First-principles data

According to DFT-HSE06, N on O's site next to a vacancy of O in InGaZnO4 (P2/m) (an ordered alloy) (remark: the host may rearrange around N_O–v_O(+7); N_O–v_O(+7) may not be converged; N_O(+5) may not be converged) has a pairing energy (N_{O}••••• + V_{O}•• ⇌ (N_{O}-V_{O})•••••••, > 0 is attractive) of -1.73 eV.
At the DFT-HSE06 level, gallium-site carbon paired with nitrogen-site fluorine (C_{Ga}–F_{N}) in wurtzite GaN shows a pairing energy (C_{Ga}• + F_{N}•• ⇌ (C_{Ga}-F_{N})•••, > 0 is attractive) of 1.07 eV, a pairing energy (C_{Ga}• + F_{N}• ⇌ (C_{Ga}-F_{N})••, > 0 is attractive) of 1.81 eV and a pairing energy (C_{Ga}• + F_{N}× + e⁻ ⇌ (C_{Ga}-F_{N})×, > 0 is attractive) of 1.63 eV.
At the DFT-r2SCAN level, C on O's site next to Si on Zr's site in monoclinic ZrO2 (P21/c) shows a pairing energy (C_{O}••• + Si_{Zr}× ⇌ (C_{O}-Si_{Zr})•••, > 0 is attractive) of 2.68 eV, a pairing energy (C_{O}•• + Si_{Zr}× ⇌ (C_{O}-Si_{Zr})••, > 0 is attractive) of 2.87 eV and a pairing energy (C_{O}′′ + Si_{Zr}× ⇌ (C_{O}-Si_{Zr})′′, > 0 is attractive) of 1.02 eV.
According to DFT-HSE06, gallium-site calcium paired with gallium-site titanium (Ca_{Ga}–Ti_{Ga}) in beta-Ga2O3 (C2/m, #12) has a pairing energy (Fermi level at the host's own trapped hole's level, > 0 is attractive) of 0.21 eV, a pairing energy (Fermi energy at mid-gap, > 0 is attractive) of 0.70 eV, a pairing energy (Fermi energy at the conduction band edge, > 0 is attractive) of 0.04 eV and a pairing energy (neutral defects, > 0 is attractive) of 3.46 eV.
According to DFT-r2SCAN, silicon-site aluminum paired with an oxygen vacancy (Al_{Si}–V_{O}) in Si2N2O (Cmc21, #36) has a pairing energy (Al_{Si}′ + V_{O}•• ⇌ (Al_{Si}-V_{O})•, > 0 is attractive) of 1.90 eV and a pairing energy (Al_{Si}′ + V_{O}× ⇌ (Al_{Si}-V_{O})′, > 0 is attractive) of 0.32 eV.
According to DFT-r2SCAN, zinc-site aluminum paired with zinc-site indium (Al_{Zn}–In_{Zn}) in wurtzite ZnO (P63mc, #186) has a pairing energy (Al_{Zn}• + In_{Zn}• ⇌ (Al_{Zn}-In_{Zn})••, > 0 is attractive) of -0.46 eV.
At the DFT-HSE06 level, silicon-site carbon paired with the oxygen interstitial (C_{Si}–O_{i}) in zinc blende Si0.5Ge0.5 (ordered alloy phase) (remark: C_Si–O_i(0) can rearrange into a lower defect; C_Si(0) can rearrange into a lower defect) shows a pairing energy (Fermi energy at the valence band edge, > 0 is attractive) of 0.46 eV, a pairing energy (Fermi energy at mid-gap, > 0 is attractive) of 0.46 eV, a pairing energy (Fermi energy at the conduction band edge, > 0 is attractive) of 0.46 eV and a pairing energy (neutral defects, > 0 is attractive) of 0.46 eV.
At the PBE0 level, oxygen-site nitrogen paired with the hydrogen interstitial (N_{O}–H_{i}) in MgO (Fm-3m, #225) shows a pairing energy (N_{O}× + H_{i}• ⇌ (N_{O}-H_{i})•, > 0 is attractive) of 0.88 eV, a pairing energy (N_{O}′ + H_{i}• ⇌ (N_{O}-H_{i})×, > 0 is attractive) of 2.56 eV and a pairing energy (N_{O}′ + H_{i}′ ⇌ (N_{O}-H_{i})′′, > 0 is attractive) of -0.33 eV.
At the DFT-HSE06 level, zinc-site aluminum paired with a zinc vacancy (Al_{Zn}–V_{Zn}) in sphalerite (ZnS) (remark: the host may rearrange around Al_Zn–v_Zn(+1)) shows a pairing energy (Al_{Zn}• + V_{Zn}× ⇌ (Al_{Zn}-V_{Zn})•, > 0 is attractive) of 0.33 eV.
According to DFT-HSE06, a substitutional sulfur impurity paired with the fluorine interstitial (S_{Si}–F_{i}) in c-Si has a pairing energy (Fermi energy at the valence band edge, > 0 is attractive) of 0.51 eV, a pairing energy (Fermi energy at mid-gap, > 0 is attractive) of 1.62 eV, a pairing energy (Fermi energy at the conduction band edge, > 0 is attractive) of 1.34 eV and a pairing energy (neutral defects, > 0 is attractive) of 2.02 eV.
At the DFT-HSE06 level, lanthanum-site yttrium paired with a lanthanum vacancy (Y_{La}–V_{La}) in A-type La2O3 shows a pairing energy (Fermi energy at mid-gap, > 0 is attractive) of 0.04 eV.
At the DFT-r2SCAN level, carbon-site phosphorus paired with a native carbon interstitial (P_{C}–C_{i}) in 4H-SiC shows a pairing energy (P_{C}• + C_{i}• ⇌ (P_{C}-C_{i})••, > 0 is attractive) of -0.33 eV, a pairing energy (P_{C}• + C_{i}× ⇌ (P_{C}-C_{i})•, > 0 is attractive) of -0.04 eV and a pairing energy (P_{C}• + C_{i}′′ ⇌ (P_{C}-C_{i})′, > 0 is attractive) of 1.00 eV.